[r2SCAN meta-GGA] vanadyl arsenate [Cc], element: Li: avg. E_bind of interstitial Li = 3.63 eV/atom, mean lithium intercalation potential = 3.63 V, ΔV/V_0 on Li insertion = -3.4 %, lithium uptake in atoms per formula unit = 1, decomposition energy after filling with lithium (negative if stable) = -1 meV per atom
[r2SCAN meta-GGA] iron(IV) fluoride [P21/c], element: Li: avg. E_bind of interstitial Li = 5.86 eV/atom, mean lithium intercalation potential = 5.86 V, ΔV/V_0 on Li insertion = 4.3 %, lithium uptake in atoms per formula unit = 1, decomposition energy after filling with lithium (negative if stable) = 1 meV per atom